{"compound": "Ti12HfIn3", "space_group": "Imm2", "method": "PBEsol", "unit cell volume [Å³]": 562.9, "number of atoms in the cell": 32, "volume per atom [Å³]": 17.59}
{"compound": "Ag3ZnFe3F14", "space_group": "No. 166", "method": "r²SCAN", "unit cell volume (hexagonal axes, 63 atoms) [Å³]": 871.3, "volume per atom [Å³]": 13.83}
{"compound": "Ca2NiC2", "space_group": "C2/c", "method": "r²SCAN", "conventional cell volume (20 atoms) [Å³]": 341.4}
{"compound": "RbCrF3", "space_group": "No. 12", "method": "r²SCAN", "cell volume V (20 atoms) [Å³]": 353.8}